Simulation summary

Q: What does r²SCAN give for the Mössbauer signal from 121Sb nuclei in tetragonal HfSnSb [P4/nmm, No. 129]?
A: The chemical isomer shift of antimony with respect to InSb is 0.48 mm/s, the Sb quadrupole coupling constant is -1.54 mm/s, the principal EFG component V_zz at the Sb site is 3.50 ×10²¹ V/m² and the EFG asymmetry (Sb) is 0.00.

Task: estimate the r²SCAN result for the Mössbauer signal from 121Sb nuclei in orthorhombic Sr2GaSbS5 [Cmc21, No. 36].
Answer: chemical isomer shift of antimony with respect to InSb -7.55 mm/s, Sb quadrupole coupling constant 7.62 mm/s, principal EFG component V_zz at the Sb site -17.4 ×10²¹ V/m² and EFG asymmetry (Sb) 0.06

Task: estimate the r²SCAN+rVV10 result for the 121Sb Mössbauer spectrum of PbSb2Te4 [R-3m].
Answer: chemical isomer shift of antimony with respect to InSb -6.34 mm/s

Task: estimate the r²SCAN result for the 121Sb Mössbauer spectrum of Ti8AlSb2 [C2/m].
Answer: chemical isomer shift of antimony with respect to InSb 1.89 mm/s, Sb quadrupole coupling constant -2.63 mm/s, principal EFG component V_zz at the Sb site 6.01 ×10²¹ V/m² and EFG asymmetry (Sb) 0.20

Task: estimate the r²SCAN result for the 121Sb Mössbauer spectrum of Sc6SbP2Se3 [C2/m].
Answer: chemical isomer shift of antimony with respect to InSb 1.45 mm/s, Sb quadrupole coupling constant 0.68 mm/s, principal EFG component V_zz at the Sb site -1.55 ×10²¹ V/m² and EFG asymmetry (Sb) 0.09

Task: estimate the r²SCAN result for the 121Sb Mössbauer spectrum of RuSb [Pnma].
Answer: chemical isomer shift of antimony with respect to InSb 1.80 mm/s, Sb quadrupole coupling constant 5.20 mm/s, principal EFG component V_zz at the Sb site -11.9 ×10²¹ V/m² and EFG asymmetry (Sb) 0.81

Q: What does r²SCAN+rVV10 give for the Mössbauer signal from 121Sb nuclei in trigonal CsLi2AcSb2 [P-3m1, No. 164]?
A: The chemical isomer shift of antimony with respect to InSb is 1.46 mm/s, the Sb quadrupole coupling constant is -0.85 mm/s, the principal EFG component V_zz at the Sb site is 1.94 ×10²¹ V/m² and the EFG asymmetry (Sb) is 0.00.

Task: estimate the r²SCAN+rVV10 result for the Mössbauer signal from 121Sb nuclei in orthorhombic K2CaInSb2 [Ibam, No. 72].
Answer: chemical isomer shift of antimony with respect to InSb 0.43 mm/s, Sb quadrupole coupling constant -10.16 mm/s, principal EFG component V_zz at the Sb site 23.2 ×10²¹ V/m² and EFG asymmetry (Sb) 0.92

Q: What does r²SCAN give for the Mössbauer signal from 121Sb nuclei in hexagonal CaAuSb [P63/mmc, No. 194]?
A: The chemical isomer shift of antimony with respect to InSb is 1.52 mm/s, the Sb quadrupole coupling constant is 9.28 mm/s, the principal EFG component V_zz at the Sb site is -21.2 ×10²¹ V/m² and the EFG asymmetry (Sb) is 0.00.

Task: estimate the r²SCAN result for the Mössbauer signal from 121Sb nuclei in monoclinic Ca3Au4Sb2 [C2/m, No. 12].
Answer: chemical isomer shift of antimony with respect to InSb 1.16 mm/s, Sb quadrupole coupling constant 8.37 mm/s, principal EFG component V_zz at the Sb site -19.1 ×10²¹ V/m² and EFG asymmetry (Sb) 0.38

Q: What does r²SCAN give for the Mössbauer signal from 121Sb nuclei in orthorhombic FeIn2SbO7 [Imma, No. 74]?
A: The chemical isomer shift of antimony with respect to InSb is 8.31 mm/s, the Sb quadrupole coupling constant is -4.33 mm/s, the principal EFG component V_zz at the Sb site is 9.87 ×10²¹ V/m² and the EFG asymmetry (Sb) is 0.35.

Q: What does r²SCAN+rVV10 give for the 121Sb Mössbauer spectrum of K2PdSb2 [Cmcm]?
A: The chemical isomer shift of antimony with respect to InSb is -0.04 mm/s, the Sb quadrupole coupling constant is -9.96 mm/s, the principal EFG component V_zz at the Sb site is 22.7 ×10²¹ V/m² and the EFG asymmetry (Sb) is 0.05.